* FeSi2 in P42/mnm: RPA@r2SCAN E_form 0.0 eV atom⁻¹ [measured: FeSi2 (β-lebeauite, Cmce): formation enthalpy -19.4 kcal/mol (298 K)]
* Sn0.25Mo0.75Ni3 in #59, disordered solid solution: r²SCAN E_form -0.1 eV atom⁻¹
* HgAg2SiTe4 in #121: r²SCAN E_form -0.1 eV atom⁻¹
* Cr4Fe in #12: r²SCAN E_form 0.2 eV atom⁻¹
* K2Ge2Se5 in P21/m: r2SCAN+rVV10 E_form -0.8 eV atom⁻¹
* ordered MoTiS1.5Te2.5 in #156: LDA (remark: doubtful: it includes the strain energy of another functional's geometry) E_form -0.7 eV atom⁻¹
* LaTaN2O in #69, started as C2/m: r²SCAN E_form -2.2 eV atom⁻¹
* Fe4AsP3Se4 in P1: r²SCAN E_form -0.2 eV atom⁻¹
* Y2NpO6 in #71: r²SCAN E_form -3.6 eV atom⁻¹
* Be4HgS5 in #160: PBEsol E_form -0.8 eV atom⁻¹
* PuTiI4 in C2/m: r2SCAN+U+rVV10 E_form -1.2 eV atom⁻¹
* Ba4Pb2Zn4B14O31 in P1: r²SCAN E_form -2.5 eV atom⁻¹
* Mn2PdCuSb2 in #160: r²SCAN E_form -0.3 eV atom⁻¹
* HfZrBiSb in #164: r2SCAN+rVV10 E_form -0.5 eV atom⁻¹
* PdAuIn2 in #164: HSE06 E_form -0.4 eV atom⁻¹
* MnCu8 in #139: HSE06 (remark: not the ground state) E_form 0.0 eV atom⁻¹
* Rb3U3SnSe8 in #166: r2SCAN+rVV10 E_form -1.4 eV atom⁻¹
* Hf2ZrAu in #123: r²SCAN E_form -0.3 eV atom⁻¹
* Sr3Nd2UAs6 in C2/m: r2SCAN+rVV10 E_form -1.4 eV atom⁻¹
* Ba4GaSn in P-1: r²SCAN E_form -0.5 eV atom⁻¹
* double perovskite Ba2NiMoO6: r2SCAN+U E_form -2.5 eV atom⁻¹
* Cs2RbSiF7 in Cmmm: r²SCAN E_form -3.3 eV atom⁻¹
* Ba3Mg2Zn in #123: r²SCAN E_form -0.1 eV atom⁻¹
* Ni4AgCu in Amm2: r²SCAN E_form 0.2 eV atom⁻¹